PBEsol run on monoclinic NiAg3In2 (space group P2/m) finished: unit cell volume = 102.4 Å³, number of formula units Z = 1
r2SCAN run on orthorhombic LiN (space group Pmmm) finished: unit cell volume = 36.16 Å³, number of atoms in the cell = 4
r2SCAN+D3(BJ) run on Sn3TeSe8 (space group R-3m) finished: unit cell volume (hexagonal axes) = 969.9 Å³, number of atoms in the cell = 36
MACE-MPA-0 (machine-learned potential) run on AlB2-type VB2 (space group P6/mmm) finished: unit cell volume (Z = 1) = 23.48 Å³
optB86b-vdW run on monoclinic Ca2La2InI5 (space group C2/m) finished: unit cell volume = 781.4 Å³, number of atoms in the cell = 20
r2SCAN run on cubic Y8MnNi8Bi7 (space group F-43m) finished: unit cell volume (Z = 4) = 2137 Å³
r2SCAN run on orthorhombic Nd2Cu2O5 (space group Pbam) finished: unit cell volume (Z = 2) = 214.9 Å³
r2SCAN run on orthorhombic Ca3Pd2AsP2 (space group Cmcm) finished: unit cell volume (Z = 4) = 661.1 Å³, volume per atom = 20.66 Å³
r2SCAN run on Ta3Si (space group I-4) finished: unit cell volume (Z = 8) = 538.2 Å³
r2SCAN run on trigonal Al2AsBi (space group P3m1) finished: unit cell volume (8 atoms) = 218.3 Å³
LDA run on alpha-manganese molybdate (remark: it relaxed far from the starting structure) finished: unit cell volume = 580.8 Å³, number of formula units Z = 8, volume per atom = 12.10 Å³
r2SCAN+D3(BJ)-ATM run on monoclinic Sr2PdPtAs2 (space group Pc) finished: unit cell volume (12 atoms) = 275.8 Å³
SevenNet-0 (machine-learned potential) run on tetragonal Pb4SiGe (space group P4/mmm) finished: unit cell volume = 183.8 Å³, number of formula units Z = 1, volume per atom = 30.64 Å³
GAM run on tetragonal Ba3NiO4 (space group I4/mmm) finished: unit cell volume (16 atoms) = 294.7 Å³
PBEsol run on trigonal CaMn2As2 (space group P-3m1) (remark: not the ground state) finished: unit cell volume (Z = 1) = 90.36 Å³
MACE-MPA-0 (machine-learned potential) run on LuYO3 (space group Cm) finished: unit cell volume (Z = 4) = 272.7 Å³
r2SCANh run on rhombohedral cesium iodate (CsIO3) (space group R3m) finished: unit cell volume (hexagonal axes, Z = 3) = 307.5 Å³
r2SCAN run on tetragonal Zr5In12Sn3 (space group I4/m) finished: unit cell volume = 896.0 Å³, number of atoms in the cell = 40
r2SCAN+rVV10 run on Rb4Sr28Sn11Bi28 (space group P23) finished: unit cell volume = 2765 Å³, number of atoms in the cell = 71, volume per atom = 38.94 Å³
r2SCAN+U run on monoclinic Li4Mn3V(PO4)4 (space group Pm) finished: unit cell volume = 299.3 Å³, number of atoms in the cell = 28, volume per atom = 10.69 Å³
r2SCAN run on trigonal MgHg2SSe2 (space group P3m1) finished: unit cell volume (Z = 1) = 131.5 Å³, volume per atom = 21.91 Å³
r2SCAN run on tetragonal ZnInSn2 (space group P4/mmm) finished: unit cell volume (4 atoms) = 96.40 Å³
MACE-MPA-0 (machine-learned potential) run on trigonal CAS2 (CaAl2Si2O8) (space group P-3) finished: unit cell volume = 172.5 Å³, number of atoms in the cell = 13
revPBE run on magnetite (Fe3O4) (space group Fd-3m) finished: unit cell volume (Z = 8) = 604.8 Å³, volume per atom = 10.80 Å³